Simulation summary

At the DFT (r2SCAN) level, Pt₉Fe₂V (P4/mmm, tetragonal) shows a nearest neighbours (Fe–Pt) of 2.72 Å, a nearest neighbours (Pt–Pt) of 2.75 Å and a nearest neighbours (V–Pt) of 2.75 Å.
At the r2SCAN+rVV10 level, PtI₃Br (Cc, monoclinic) shows a nearest neighbours (Pt–Br) of 2.50 Å and a nearest neighbours (Pt–I) of 2.67 Å.